First-principles data

We ran r2SCAN meta-GGA on LaMnSi (space group #129) and found that its unit cell volume (6 atoms) is 133.1 Å³.